Simulation summary

We ran r²SCAN+U on NbVF<sub>8</sub> in #65 and found that its ρ is 3.92 g cm⁻³ and its formation energy ΔE<sub>cp</sub> relative to the most competing phases is 100 meV/atom.